crystal  symmetry  system  theory  result
rhombohedral MgCd₃S₄  R3̄m, rhombohedral  -  HSE06  calculated minimum direct band gap 1.814 eV
orthorhombic Cs₂CuBr₂Cl₂  Cmce, orthorhombic  -  r²SCAN+rVV10 shifted to the HSE06 gap  index of refraction along a at a wavelength of 589 nm 1.99; refractive index n along [010] at λ = 589 nm 1.93; RI at 589 nm (along c) 1.93
film of RuAl(110) on Sc₂S₃(001)  -  -  r²SCAN+rVV10  smallest cross-interface atomic separation 2.42 angstrom; interface dipole 0.52 eV
monoclinic Ag₅Zn₂Ga₄  C2/m, monoclinic  (100) facet, 9.2-Å-thick slab  LDA  electronic density of states near the Fermi level (within about 0.2 eV) 0.382 states/eV per atom